Calculated properties

RbZnAuSe2 (Cmme); r2SCAN+rVV10; hole effective mass along the a axis 0.23 mₑ; hole effective mass along the b axis 1.2 mₑ; hole effective mass along the c axis 3.5 mₑ
InGeSe (R-3m, rhombohedral); r2SCAN+rVV10; mean atomic volume 27 Å³ per atom
SrPt2GaSi (P4/nmm); r²SCAN; CIELAB lightness 85; a* value -4; b* value 13; C* (CIELAB color) 14
Mn2WV (P4/mmm, tetragonal); r²SCAN; V-site V_zz -0.15 ×10²¹ V/m²; EFG asymmetry parameter η at the V site 0.00; V quadrupolar coupling constant C_Q (absolute value) 0.188 MHz; position of the highest-frequency peak in the vanadium NQR spectrum 0.040 MHz; W-site V_zz 5.59 ×10²¹ V/m²; EFG asymmetry parameter η at the W site 0.00
wolframite-type WMgO4 (P2/c, monoclinic), substitutional molybdenum impurity at the magnesium site (Mo_Mg), site fraction 1/4; HSE (remark: doubtful: differences from other cells or methods may come from unequal k-meshes, smearings or other settings); maximum site-projected spin moment 1.930 Bohr magnetons
InCuPd4(100) (C2/m, monoclinic), 12.5 Å thin film; HSE; calculated energy gap 0.0 eV
Sr3EuN2Cl2 (Cm); r²SCAN; minimum Eu–N interatomic distance 2.51 Å; minimum Sr–N interatomic distance 2.61 Å; minimum Sr–Cl interatomic distance 3.08 Å
Y5Se2S5 (C2/m, monoclinic); r²SCAN; enthalpy of formation -2.3 eV per atom
ZrHfO4 (Pc, monoclinic), substitutional lanthanum impurity at the zirconium site (La_Zr), chemically ordered alloy; HSE (remark: the host may rearrange around La_Zr(+1); the host may rearrange around La_Zr(+2)); E(2+/+) - E_VBM 0.46 eV; E_CBM - E(2+/+) 5.12 eV
IrLa3Si3 (C2/m, monoclinic); HSE; calculated energy gap 0.0 eV
Rb2CaFeF6 (I4/mmm); r2SCAN+U; mean atomic volume 16 Å³ per atom
NbHfPbNaO6 (F-43m, cubic); GGA-PBEsol; mean atomic volume 13 Å³ per atom
CdAu2Br8 (C2/c); r2SCAN+rVV10; cadmium 4d occupation number per atom 10; occupied Cd 4d band centre relative to the VBM -7.37 eV; gold 5d occupation number per atom 9.2; occupied Au 5d band centre relative to the VBM -3.82 eV; bromine 4p occupation number per atom 5.3; occupied Br 4p band centre relative to the VBM -1.72 eV
RbDyO2 (10-14) (R-3m) deposited on Si (111) (Fd-3m); r2SCAN+rVV10 with HSE06 band edges (remark: 4f levels left out); VBO (film relative to the substrate) -3.85 eV; CBO (film relative to the substrate) 0.0686 eV
NbTe3 (P21/m); r2SCAN+rVV10; CIELAB lightness 70; a* value 1; b* value -6; C* (CIELAB color) 6
YScIn2 (Fm-3m); r²SCAN; unscreened Drude plasma frequency ħω_p 3.25 eV; lowest volume plasmon energy E_p 12.64 eV; LSPR quality factor −ε′/ε″ (λ = 633 nm) 0.06; solar absorptivity of the opaque material 41 %; daylight transmittance of a 10 nm film 20 %; avg. Im ε_inter for λ from 800 to 2500 nm 33
Hf2Mg2SbAs (Cmcm, orthorhombic), biaxial ε_∥ = +0.5%, (001) plane; r²SCAN; mean atomic volume 22 Å³ per atom
MgCd3SeTeS2 (Amm2); GGA-PBEsol; enthalpy of formation -0.7 eV per atom
PuPa3Rb4S12 (Im-3m, cubic); r2SCAN+rVV10; energy above the convex hull 56 meV atom⁻¹; E_coh 4.93 eV per atom; mass density 4.87 g/cc; formation energy with SOC -1.723 eV per atom
MgTlAlTe4 (I-4); PET-OMAD-S (machine-learned potential); mean atomic volume 33 Å³ per atom
rock-salt HfN (Fm-3m); PBEsol+SOC; room-temperature resistivity 11 μΩ·cm [lab value: resistivity = 33 μΩ cm (cubic, 298 K)]
2H-MoS2 (P63/mmc), O on S's site next to a vacancy of Mo; HSE (remark: v_Mo(-3) may not be converged); binding energy (positive if bound) for Fermi level at the conduction band minimum 0.52 eV
MoMgNaF6 (P-31c, trigonal); HSE; maximum absolute site-projected moment within Mo spheres 1.76 Bohr magnetons
SnEu2Sr2F10 (I4/mmm, tetragonal); r²SCAN; saturation magnetic polarisation J_s 0.66 T; DOS spin polarization at E_F 87 %